Ni5B3 [Cmcm, no. 63]; PET-MAD, harmonic, at constant volume, on a structure that the potential relaxed and DFT didn't; constant-volume heat capacity CV at 298 K (MLIP, harmonic approximation) 159.2 J/(mol K)
Ba(SCN)2 [C2/c]; r2SCAN; vibrational entropy at 50 K 35.7 J/(mol K); vibrational entropy at 100 K 84.0 J/(mol K); vibrational entropy at 200 K 154.0 J/(mol K); vibrational entropy at 298 K 203.7 J/(mol K); vibrational entropy at 600 K 303.1 J/(mol K); vibrational entropy at 1000 K 383.6 J/(mol K)
Al3Ag3WTi [Pmmm, no. 47]; PBEsol+DMFT; linear specific heat coefficient γ 14.616 mJ/(mol K²)
ZnRh4Hf5 [P4/mmm, no. 123]; r2SCAN; energy above the convex hull 52 meV/atom; crystal binding energy relative to isolated atoms 6.26 eV per atom; DOS at the Fermi level 0.67 per eV per atom; γ_band 15.9 mJ/(mol K²); density ρ 13.15 g/cm^3; E_form (SOC) -0.760 eV per atom
Ag4ScY [Cmmm, no. 65]; r2SCAN; energy above the convex hull 13 meV/atom; crystal binding energy relative to isolated atoms 3.56 eV per atom; DOS at the Fermi level 0.37 per eV per atom; γ_band 5.28 mJ/(mol K²); density ρ 7.86 g/cm^3
Pt8Sc3Ca [R3m, no. 160]; r2SCAN; energy above the convex hull 171 meV/atom; crystal binding energy relative to isolated atoms 5.97 eV per atom; DOS at the Fermi level 0.60 per eV per atom; γ_band 17.0 mJ/(mol K²); density ρ 13.58 g/cm^3; E_form (SOC) -0.991 eV per atom
IrEuSi3 [I4mm, no. 107]; r2SCAN; vibrational entropy at 50 K 13.0 J/(mol K); vibrational entropy at 100 K 45.5 J/(mol K); vibrational entropy at 200 K 103.5 J/(mol K); vibrational entropy at 298 K 146.0 J/(mol K); vibrational entropy at 600 K 228.5 J/(mol K); vibrational entropy at 1000 K 291.0 J/(mol K)
Pd15MgSb4 [P4/mmm, no. 123]; r2SCAN; energy above the convex hull 35 meV/atom; crystal binding energy relative to isolated atoms 4.07 eV per atom; DOS at the Fermi level 0.41 per eV per atom; γ_band 19.2 mJ/(mol K²); density ρ 10.9 g/cm^3; E_form (SOC) -0.397 eV per atom
Sn2Ac5O12 [C2/m, no. 12]; r2SCAN; energy above the convex hull 37 meV/atom; crystal binding energy relative to isolated atoms 6.06 eV per atom; DOS at the Fermi level 0.54 per eV per atom; γ_band 24.3 mJ/(mol K²); density ρ 7.93 g/cm^3; E_form (SOC) -2.997 eV per atom
InPd6V [P4/mmm, no. 123], at p = 5 GPa; PBEsol+DMFT; linear specific heat coefficient γ 28.608 mJ/(mol K²)
UTl2SbTe4 [P2/m, no. 10]; r2SCAN+rVV10; energy above the convex hull 36 meV/atom; crystal binding energy relative to isolated atoms 3.47 eV per atom; DOS at the Fermi level 0.06 per eV per atom; γ_band 1.04 mJ/(mol K²); density ρ 7.61 g/cm^3; E_form (SOC) -0.479 eV per atom
MoRbTeO6 [P312, no. 149]; PBEsol+DMFT; linear specific heat coefficient γ 7.650 mJ/(mol K²)
VSe2 [P63mc, no. 186], with the lattice vectors of TaSe2; PBEsol+DMFT; linear specific heat coefficient γ 18.600 mJ/(mol K²)
In2Co [Fddd, no. 70], (010) facet, d_slab = 7.0 Å; PBEsol+DMFT; linear specific heat coefficient γ 17.793 mJ/(mol K²)
zircon-type VLuO4 [I41/amd, no. 141], element: V; r2SCAN+U, harmonic; ω_upper/ω_lower of the lowest-lying phonon gap (r2SCAN+U, 1 if none) 1.52; E_ZPE (r²SCAN+U) 71.7 meV/atom; S_vib (298 K, r2SCAN+U) 121.8 J/(mol K); centroid of the V partial vibrational DOS (r2SCAN+U) 434 cm-1; r2SCAN+U mean force constant of V 818 N/m; single-axis r.m.s. atomic displacement √⟨u²⟩ of V at T = 0 K (r2SCAN with Hubbard U) 0.0359 Å
MgAgAs-type NiLuSb, at p = 2 GPa; PET-OMAD-S (machine-learned potential); lowest ω_opt(Γ) (< 0 if imaginary) 160.9 cm-1; mean coefficient of linear thermal expansion at T = 300 K 9.220 ppm/K; heat-capacity-weighted average of the mode Grüneisen parameters at 300 K 1.428; heat capacity at constant pressure (300 K) 72.54 J/(mol K); entropy (298.15 K) 109.83 J/(mol K)
CrB-type VB, -2.25% [100] uniaxial strain, lateral dimensions fixed; PBEsol+DMFT; linear specific heat coefficient γ 1.710 mJ/(mol K²)
NpTbPo4 [Imm2, no. 44]; r2SCAN+rVV10 (remark: 4f levels left out); DOS at the Fermi level 0.37 per eV per atom; γ_band 5.22 mJ/(mol K²); density ρ 10.16 g/cm^3; net moment of the non-4f electrons 3.67 μB per formula unit
Rh3ZrB [Pm-3m, no. 221]; r2SCAN; constant-volume heat capacity at 50 K 35.0 J/(mol K); constant-volume heat capacity at 100 K 72.5 J/(mol K); constant-volume heat capacity at 200 K 97.5 J/(mol K); constant-volume heat capacity at 298 K 108.5 J/(mol K); constant-volume heat capacity at 600 K 119.5 J/(mol K); constant-volume heat capacity at 1000 K 123.0 J/(mol K)
SnPt2Pu2 [P4/mbm, no. 127]; r2SCAN; energy above the convex hull 12 meV/atom; crystal binding energy relative to isolated atoms 5.20 eV per atom; DOS at the Fermi level 1.18 per eV per atom; γ_band 13.85 mJ/(mol K²); density ρ 14.59 g/cm^3; E_form (SOC) -0.962 eV per atom
Pt3IrNi12 [P4/mmm, no. 123]; r2SCAN; energy above the convex hull 10 meV/atom; crystal binding energy relative to isolated atoms 5.06 eV per atom; DOS at the Fermi level 1.26 per eV per atom; γ_band 47.4 mJ/(mol K²); density ρ 12.99 g/cm^3; E_form (SOC) -0.060 eV per atom
Zn2Co3Nb2 [R-3m, no. 166], (0001) facet, d_slab = 12.6 Å; PBEsol+DMFT; linear specific heat coefficient γ 13.307 mJ/(mol K²)
LaZnBi2 [I4/mmm]; r2SCAN+rVV10; energy above the convex hull 86 meV/atom; crystal binding energy relative to isolated atoms 3.35 eV per atom; DOS at the Fermi level 0.40 per eV per atom; γ_band 3.80 mJ/(mol K²); density ρ 9.31 g/cm^3; E_form (SOC) -0.581 eV per atom
NbCo3Al2 [P4/mmm]; PBEsol+DMFT; linear specific heat coefficient γ 9.192 mJ/(mol K²)